First-principles data

At the the study of adsorption in HSE06+D4 (starting from r²SCAN's structures) level, the (11-21) surface of TbNiZn (P-62m) (remark: on one of two sides that nearly tie) shows an adsorption energy of COOH by HSE06+D4 of -2.43 eV, an adsorption energy of COOH less that of HCOO by HSE06+D4 of 1.08 eV and an adsorption energy of HCOO by HSE06+D4 of -3.51 eV.